Compound & Space group & Functional & Result \\
\hline
La2Ru3RhSi4 & P-4m2 & r²SCAN & Drude plasma frequency in the a direction 3.2 eV; ω$_{p}$ (E ∥ c) 5.0 eV \\
Ir$_{2}$Ta$_{5}$Ti & P$\bar{4}$m2, No. 115 & PBEsol + spin-orbit coupling & ħΩ_p 3.7 eV; rms electron speed at E$_{F}$ 0.40 ×10⁶ m/s; spin-summed density of states at the Fermi energy 0.56 per eV per atom; electron–phonon mass-enhancement parameter λ 0.32; λ$_{tr}$ 0.33; phonon energy ħω where cumulative λ$_{tr}$(ω) reaches λ$_{tr}$/2 16 meV \\
cubic Laves phase LuAl2 & Fd-3m & r²SCAN & ħΩ_p 4.3 eV; rms electron speed at E$_{F}$ 0.50 ×10⁶ m/s; spin-summed density of states at the Fermi energy 0.55 per eV per atom; electron–phonon mass-enhancement parameter λ 0.35; λ$_{tr}$ 0.35; phonon energy ħω where cumulative λ$_{tr}$(ω) reaches λ$_{tr}$/2 22 meV \\
HfAu3 & Pmmn & PBEsol + spin-orbit coupling & ħΩ_p 4.4 eV; rms electron speed at E$_{F}$ 0.58 ×10⁶ m/s; spin-summed density of states at the Fermi energy 0.39 per eV per atom; electron–phonon mass-enhancement parameter λ 0.36; λ$_{tr}$ 0.38; phonon energy ħω where cumulative λ$_{tr}$(ω) reaches λ$_{tr}$/2 9.2 meV \\
Y5GaSe4 & I4/m & r²SCAN & Drude plasma frequency in the a direction 3.6 eV; ω$_{p}$ (E ∥ c) 4.2 eV \\
Sc3NiPt2In3 & P-62m & r²SCAN & ħΩ_p 4.0 eV; rms electron speed at E$_{F}$ 0.38 ×10⁶ m/s; electron–phonon coupling-weighted log-average phonon energy ħω_log 13 meV; root-mean-square phonon energy ħω_2 weighted by electron–phonon coupling 17 meV; λ⟨ω²⟩ 160 meV²; median phonon energy weighted by α²F(ω)/ω 14 meV \\
InTe (indium monotelluride) & Fm$\bar{3}$m, No. 225 & PBEsol + spin-orbit coupling & ħΩ_p 6.8 eV; rms electron speed at E$_{F}$ 1.11 ×10⁶ m/s; electron–phonon coupling-weighted log-average phonon energy ħω_log 8.4 meV; root-mean-square phonon energy ħω_2 weighted by electron–phonon coupling 9.8 meV; λ⟨ω²⟩ 62 meV²; median phonon energy weighted by α²F(ω)/ω 10 meV \\
Cu$_{4}$KS$_{3}$ & P4/mmm, No. 123 & r²SCAN & Drude plasma frequency in the a direction 2.6 eV; ω$_{p}$ (E ∥ c) 1.1 eV \\
antiperovskite CdNNi$_{3}$ & - & r²SCAN & ħΩ_p 3.5 eV; rms electron speed at E$_{F}$ 0.33 ×10⁶ m/s; spin-summed density of states at the Fermi energy 0.48 per eV per atom; electron–phonon mass-enhancement parameter λ 0.76; λ$_{tr}$ 0.64; phonon energy ħω where cumulative λ$_{tr}$(ω) reaches λ$_{tr}$/2 14 meV \\
Zr2NiAsP & P63/mmc & r²SCAN & ħΩ_p 2.3 eV; rms electron speed at E$_{F}$ 0.46 ×10⁶ m/s; electron–phonon coupling-weighted log-average phonon energy ħω_log 18 meV; root-mean-square phonon energy ħω_2 weighted by electron–phonon coupling 21 meV; λ⟨ω²⟩ 85 meV²; median phonon energy weighted by α²F(ω)/ω 19 meV \\
ZrRu4Al3 & P4/mmm & r²SCAN & Drude plasma frequency in the a direction 5.1 eV; ω$_{p}$ (E ∥ c) 5.0 eV \\
La2Ir2Cu & Immm & r²SCAN & ħΩ_p 4.1 eV; rms electron speed at E$_{F}$ 0.49 ×10⁶ m/s; spin-summed density of states at the Fermi energy 0.56 per eV per atom; electron–phonon mass-enhancement parameter λ 0.65; λ$_{tr}$ 0.60; phonon energy ħω where cumulative λ$_{tr}$(ω) reaches λ$_{tr}$/2 7.7 meV \\
NbPV & Pnma, No. 62 & r²SCAN & ħΩ_p 4.2 eV; rms electron speed at E$_{F}$ 0.40 ×10⁶ m/s; electron–phonon coupling-weighted log-average phonon energy ħω_log 23 meV; root-mean-square phonon energy ħω_2 weighted by electron–phonon coupling 27 meV; λ⟨ω²⟩ 420 meV²; median phonon energy weighted by α²F(ω)/ω 21 meV \\
BaPtSi & P2$_{1}$3, No. 198 & PBEsol + spin-orbit coupling & ħΩ_p 2.2 eV; rms electron speed at E$_{F}$ 0.44 ×10⁶ m/s; spin-summed density of states at the Fermi energy 0.23 per eV per atom; electron–phonon mass-enhancement parameter λ 0.19; λ$_{tr}$ 0.18; phonon energy ħω where cumulative λ$_{tr}$(ω) reaches λ$_{tr}$/2 12 meV \\
Sr3ZnIn & Cmcm & r²SCAN & Drude plasma frequency in the a direction 2.3 eV; Drude plasma frequency along b 2.6 eV; ω$_{p}$ (E ∥ c) 2.3 eV \\
AlHfPt & P$\bar{6}$2m, No. 189 & r²SCAN & Drude plasma frequency in the a direction 2.7 eV; ω$_{p}$ (E ∥ c) 4.8 eV \\
Sc4Sb3Se & Cmmm & r²SCAN & ħΩ_p 3.5 eV; rms electron speed at E$_{F}$ 0.62 ×10⁶ m/s; spin-summed density of states at the Fermi energy 0.29 per eV per atom; electron–phonon mass-enhancement parameter λ 0.19; λ$_{tr}$ 0.24; phonon energy ħω where cumulative λ$_{tr}$(ω) reaches λ$_{tr}$/2 22 meV \\
Co$_{3}$Ir & Pmm2, No. 25 & GGA-PBEsol & majority-spin plasma energy 3.6 eV; Fermi-level DOS of majority-spin electrons 0.53 per eV per atom; λ (majority spin) 0.30; majority-spin transport electron-phonon coupling constant 0.35; minority-spin plasma energy 3.6 eV; minority-spin density of states at the Fermi level 0.56 per eV per atom \\
B$_{2}$Ta$_{3}$ & P4/mbm, No. 127 & r²SCAN & ħΩ_p 4.8 eV; rms electron speed at E$_{F}$ 0.66 ×10⁶ m/s; spin-summed density of states at the Fermi energy 0.25 per eV per atom; electron–phonon mass-enhancement parameter λ 0.21; λ$_{tr}$ 0.21; phonon energy ħω where cumulative λ$_{tr}$(ω) reaches λ$_{tr}$/2 22 meV \\
YPtSn & P-62m & r²SCAN & Drude plasma frequency in the a direction 2.2 eV; ω$_{p}$ (E ∥ c) 4.0 eV \\
D019 YAl3 & P63/mmc & r²SCAN & Drude plasma frequency in the a direction 3.6 eV; ω$_{p}$ (E ∥ c) 5.8 eV \\
C$_{2}$HfZr & P4/mmm, No. 123 & r²SCAN & ħΩ_p 3.3 eV; rms electron speed at E$_{F}$ 0.67 ×10⁶ m/s; electron–phonon coupling-weighted log-average phonon energy ħω_log 40 meV; root-mean-square phonon energy ħω_2 weighted by electron–phonon coupling 51 meV; λ⟨ω²⟩ 490 meV²; median phonon energy weighted by α²F(ω)/ω 56 meV \\
fluorite-type LuH2 & Fm-3m & r²SCAN & ħΩ_p 5.3 eV; rms electron speed at E$_{F}$ 0.78 ×10⁶ m/s; spin-summed density of states at the Fermi energy 0.18 per eV per atom; electron–phonon mass-enhancement parameter λ 0.32; λ$_{tr}$ 0.42; phonon energy ħω where cumulative λ$_{tr}$(ω) reaches λ$_{tr}$/2 15 meV \\
TiB & Pnma & r²SCAN & ħΩ_p 4.5 eV; rms electron speed at E$_{F}$ 0.42 ×10⁶ m/s; electron–phonon coupling-weighted log-average phonon energy ħω_log 39 meV; root-mean-square phonon energy ħω_2 weighted by electron–phonon coupling 46 meV; λ⟨ω²⟩ 610 meV²; median phonon energy weighted by α²F(ω)/ω 35 meV \\